hcp Sc [P63/mmc] by MS-B86bl -> conventional cell volume 51.23 Å³, number of atoms in the cell 2
NaTmS₂ [No. 166] by r2SCAN -> conventional cell volume (hexagonal axes) 264.3 Å³, number of atoms in the cell 12
InB2AlN4 [P-4m2] by PBEsol -> unit cell volume 71.72 Å³, number of formula units Z 1
Ba₄GeP [No. 141] by r2SCAN -> unit-cell volume 967.4 Å³, number of formula units Z 4, volume per atom 40.31 Å³
MgSnO₂ [No. 99] by PBE+D3(BJ) -> volume of the conventional unit cell 203.5 Å³, number of formula units Z 3, volume per atom 16.96 Å³
PbGeCO [No. 160] by SevenNet-0 (machine-learned potential) -> volume of the conventional unit cell (hexagonal axes) 208.8 Å³, number of atoms in the cell 12
NbAg₄ [No. 87] by vdW-DF2 -> cell volume V (10 atoms) 195.5 Å³, volume per atom 19.55 Å³
KSnSb [No. 186] by LDA -> unit cell volume 203.5 Å³, number of atoms in the cell 6, volume per atom 33.92 Å³
Al₅BiP₄ [No. 4] by r2SCAN+rVV10 -> unit cell volume (20 atoms) 444.8 Å³, volume per atom 22.24 Å³
Ti₂Ag [No. 139] by PET-MAD-S 1.6 (machine-learned potential) -> cell volume V 102.7 Å³, number of formula units Z 2, volume per atom 17.12 Å³
Mn₂OsAl₃ [No. 123] by r2SCAN (remark: doubtful) -> cell volume 82.24 Å³, number of atoms in the cell 6
FeSb₂ [No. 58] by OFR2 -> conventional cell volume (6 atoms) 116.6 Å³